Compound  Space group  Method  Result
α-SnO  P4/nmm  PBE+D3(BJ)  unit cell volume 70.08 Å³; number of atoms in the cell 4; volume per atom 17.52 Å³
MgPTe$_3$  No. 12  r2SCAN+rVV10  unit cell volume 610.2 Å³; number of formula units Z 4
Al$_{15}$RhGe$_{16}$O$_{48}$  No. 149  r2SCAN meta-GGA  unit cell volume (Z = 1) 938.4 Å³; volume per atom 11.73 Å³
Ta$_4$Si$_2$CN  No. 164  DFT-LDA  unit cell volume (Z = 1) 106.2 Å³
AcLaTl$_2$Te$_2$Se$_2$  No. 10  SevenNet-l3i5 (machine-learned potential)  unit cell volume 301.5 Å³; number of atoms in the cell 8
Tl$_2$Ni$_2$O$_3$F$_2$  No. 12  PBE+U  unit cell volume (36 atoms) 527.8 Å³
LaLuAl$_2$O$_6$  No. 44  MACE-MPA-0 (machine-learned potential)  unit cell volume (Z = 2) 213.6 Å³
LiLuPtGa  F-43m  r2SCAN meta-GGA  unit cell volume (Z = 4) 269.1 Å³
FeIr3  Pm-3m  r2SCAN meta-GGA  unit cell volume 55.12 Å³; number of formula units Z 1
NbV2Al3  C2/m  r2SCAN-L  unit cell volume 179.0 Å³; number of atoms in the cell 12
ScSiTe$_3$  No. 148  r2SCAN+rVV10  unit cell volume (hexagonal axes) 916.2 Å³; number of formula units Z 6; volume per atom 30.54 Å³
antifluorite Mg$_2$Sn  -  rVV10  unit cell volume (Z = 4) 319.4 Å³; volume per atom 26.62 Å³
Ta2Ti2Mo5  Fmm2  DFT (PBEsol)  unit cell volume (36 atoms) 569.9 Å³
ZnSnSb2  I-42d  DFT-LDA  unit cell volume 483.8 Å³; number of formula units Z 4
Sr$_2$AlTaO$_6$  No. 123  PET-OMat-S (machine-learned potential)  unit cell volume (Z = 1) 123.6 Å³
La3TaS7  Cmcm  r2SCAN meta-GGA  unit cell volume (Z = 4) 1071 Å³; volume per atom 24.35 Å³
CuGaSeTe  Cc  PET-OMat-S (machine-learned potential)  unit cell volume (Z = 4) 404.7 Å³
Ti$_6$CSb$_2$  No. 225  r2SCAN meta-GGA  unit cell volume 581.1 Å³; number of atoms in the cell 36; volume per atom 16.14 Å³
AgIn3As2Se2  P-4m2  r2SCAN+rVV10  unit cell volume 223.1 Å³; number of atoms in the cell 8
C$_{18}$H$_8$N$_4$Se$_2$  No. 12  r2SCAN+D3(BJ)  unit cell volume 670.2 Å³; number of atoms in the cell 64
Kr  No. 194  r2SCAN+D3(BJ)  unit cell volume (2 atoms) 92.62 Å³
BaMg$_2$NiZn  No. 123  r2SCAN meta-GGA  unit cell volume 119.5 Å³; number of formula units Z 1
Pt$_2$ZnAl  No. 225  r2SCAN meta-GGA  unit cell volume (Z = 4) 228.2 Å³
TiTaIn2  P4/mmm  SevenNet-0 (machine-learned potential)  unit cell volume (4 atoms) 77.29 Å³